Crystal  Space group  System  Method  Gd Mössbauer isomer shift with respect to a source in SmPd₃ [mm/s]  Mössbauer quadrupole coupling of gadolinium [mm/s]  Main component Vzz of the EFG tensor at Gd [×10²¹ V/m²]  EFG asymmetry parameter η at the Gd site
K₃GdGe₃O₁₀H₂  No. 62  155Gd nuclear gamma resonance (NGR) spectrum  DFT (r2SCAN)  0.51  -4.51  -10.2  0.56
In₆GdLa  No. 123  155Gd nuclear gamma resonance (NGR) spectrum  DFT (r2SCAN)  0.60  -1.02  -2.33  0.10
Na₃GdB₂O₆  No. 14  155Gd nuclear gamma resonance (NGR) spectrum  DFT (r2SCAN)  0.56  -2.89  -6.57  0.47